Computed values

According to r2SCAN with HSE06 band edges, magnesium at the copper position in 2H-CuAlO2 (under the most favorable growth conditions for the defect) has a formation energy at the VBM for charge state +1 of 1.31 eV, a formation energy at the VBM for charge state 0 of 3.89 eV and a formation energy at the VBM for charge state -1 of 7.12 eV.